First-principles data

Calculations on Ga2Ti5N3 (R-3m) with PBEsol+DMFT at 600 K with a fixed double counting yield a magnetic-ion contribution to the states at the poorer edge of the DMFT gap (0 if there is no gap or a wide band sets it) of 0.00 %. Calculations on Gd4Hf3O12 (P-1) with DFT (r2SCAN) yield a square root of the a-axis mean-square displacement of Gd at 298 K of 0.065 Å, an rms displacement u_rms of Gd along [010] at T = 298 K of 0.059 Å, a root mean square atomic displacement (Gd, ∥ c, 298 K) of 0.063 Å, a square root of the a-axis mean-square displacement of Hf at 298 K of 0.056 Å, an rms displacement u_rms of Hf along [010] at T = 298 K of 0.056 Å and a root mean square atomic displacement (Hf, ∥ c, 298 K) of 0.063 Å. Calculations on Ca2PdScO6 (P21/c) with DFT (r2SCAN) yield a relative change in magnetic moment per unit volumetric strain, (dM/M)/(dV/V) of 0.13 and a bulk modulus of 162 GPa. Calculations on Rb4RuO5 (C2) with DFT (r2SCAN) yield a calculated smallest direct band-gap energy Eg,dir of 1.35 eV. Calculations on Hf6SnBi (Pm-3) with DFT (r2SCAN) yield a color coordinate L* of 76, a color coordinate a* of 2, a CIE 1976 b* coordinate of 0.00 and a C* value in CIELAB color space of 2. Calculations on SrMoF6 (P312) with r2SCAN+U shifted to the HSE06 gap yield a refractive index extrapolated to infinite wavelength of 1.51, an ion-clamped dielectric constant of 2.29, an index of refraction at 589 nm of 1.53, a long-wavelength Δn of 0.023, a birefringence (λ = 589 nm) of 0.023 and a photon energy at which the direct absorption coefficient reaches 1 μm⁻¹ of 5.49 eV. With r2SCAN+rVV10, we obtain for C11H11BrO2S (P-1) a Vzz at the S nucleus of -1.20 ×10²¹ V/m², a sulfur electric field gradient (EFG) asymmetry parameter of 0.15, an abs(CQ) for S of 2.01 MHz, a maximum sulfur nuclear quadrupole resonance (NQR) frequency of 1.01 MHz, a Vzz at the Br nucleus of 72.5 ×10²¹ V/m² and a bromine electric field gradient (EFG) asymmetry parameter of 0.12. Calculations on hydrogen in an interstitial position (H_i) in ferroelectric SBT (Δμ at the growth limit of lowest defect ΔHf) with r2SCAN with HSE06 band edges (remark: further charges may be stable) yield a formation energy in the -1 charge state with the Fermi level at the valence band maximum of 5.39 eV. Calculations on C12H12N2O3 (P-1) with r2SCAN+rVV10 yield a H–N nearest-neighbor distance of 1.02 Å, a C–H nearest-neighbor distance of 1.08 Å, an O–N nearest-neighbor distance of 1.23 Å, a C–O nearest-neighbor distance of 1.25 Å and a C–N nearest-neighbor distance of 1.35 Å. With DFT (r2SCAN), we obtain for Ca3Ga5 (Cmcm) a real permittivity ε′ at 633 nm of 3.8 and an imaginary part of the dielectric function at 633 nm of 28. With r2SCAN+rVV10, we obtain for AgInZrTe3 (P21/m) a calculated min. direct gap (incl. SOC) of 0.16 eV. With r2SCAN+rVV10, we obtain for Fm-3m TiN(100) on I-42d CuGaS2(110) a d_min (film–substrate) of 2.03 Å and an interface dipole of -2.12 eV.